Task: estimate the r2SCAN meta-GGA result for Sr2TiRh4As3 (P-4m2).
Answer: absorption cross section per unit volume of a small sphere in water from 400 to 700 nm 15 μm²/μm³ and absorption cross section per unit volume of a small sphere in water from 700 to 1350 nm 6.2 μm²/μm³

Task: estimate the r2SCAN meta-GGA result for hexagonal BaTiS3 (P63/mmc).
Answer: absorption cross section per unit volume of a small sphere in water from 400 to 700 nm 11 μm²/μm³ and absorption cross section per unit volume of a small sphere in water from 700 to 1350 nm 4.0 μm²/μm³

Q: What does r2SCAN meta-GGA give for La3Al4Si4 (Immm)?
A: The absorption cross section per unit volume of a small sphere in water from 400 to 700 nm is 17 μm²/μm³ and the absorption cross section per unit volume of a small sphere in water from 700 to 1350 nm is 4.6 μm²/μm³.

Task: estimate the r2SCAN meta-GGA result for Y3Mg2Pd3In (Amm2).
Answer: absorption cross section per unit volume of a small sphere in water from 400 to 700 nm 24 μm²/μm³ and absorption cross section per unit volume of a small sphere in water from 700 to 1350 nm 6.6 μm²/μm³